VO (space group Pmmn) was studied in Meep, on r²SCAN+U with the gap of HSE06, where its polarization extinction ratio (PER) of the wire grid at 193 nm equals 5.0 dB and its transmittance of the wire-grid polariser at a wavelength of 193 nm equals 27 %.

Within Meep, on r²SCAN with the gap of HSE06, GaVO$_4$ (space group P$\bar{1}$) is found to have a polarization extinction ratio (PER) of the wire grid at 193 nm of 48.3 dB and a transmittance of the wire-grid polariser at a wavelength of 193 nm of 28 %.